Cs4Pb3Sn in P-43n was studied in r2SCAN meta-GGA, where its total magnetic moment per atom equals 0.00 μB per atom. Within r2SCAN meta-GGA, Au5Zn4Al in P4/mmm is found to have a total magnetic moment per atom of 0.00 μB per atom. Lu2ZnN in Cmcm was studied in r2SCAN meta-GGA, where its total magnetic moment per atom equals 0.00 μB per atom. Within r2SCAN meta-GGA, LaTa2NbN6 in Pnma is found to have a total magnetic moment per atom of 0.00 μB per atom. Al2SnTe in I-42d was studied in r2SCAN+rVV10, where its total magnetic moment per atom equals 0.00 μB per atom. Within r2SCAN meta-GGA, magnetite (ferrosoferric oxide) is found to have a total magnetic moment per atom of 0.57 μB per atom. In experiments on it, the saturation moment per atom is 0.6 μB (spinel). Pd5C3Bi in C2 was studied in r2SCAN meta-GGA, where its total magnetic moment per atom equals 0.00 μB per atom. Sc14ZrNb in Amm2 was studied in r2SCAN meta-GGA, where its total magnetic moment per atom equals 0.00 μB per atom. Within r2SCAN+U, CaBi4Cu3O12 in Im-3 is found to have a total magnetic moment per atom of 0.00 μB per atom. Within r2SCAN+rVV10, LaRhSb2 in P4/nmm is found to have a total magnetic moment per atom of 0.09 μB per atom. Within r2SCAN0, Ba2CuSi2O7 in P-42_1m (under 4 GPa pressure) is found to have a total magnetic moment per atom of 0.08 μB per atom. Sc8OsIn23 in P4/mmm was studied in r2SCAN meta-GGA, where its total magnetic moment per atom equals 0.00 μB per atom. FeScSe3 in Fmm2 was studied in r2SCAN+rVV10, where its total magnetic moment per atom equals 0.00 μB per atom. Ba3SrIr2O9 in C2/c was studied in r2SCAN meta-GGA, where its total magnetic moment per atom equals 0.00 μB per atom. Within r2SCAN+D4, Mn3B4 in Immm is found to have a total magnetic moment per atom of 1.00 μB per atom. Within r2SCAN meta-GGA, half-Heusler HfIrBi in F-43m is found to have a total magnetic moment per atom of 0.00 μB per atom.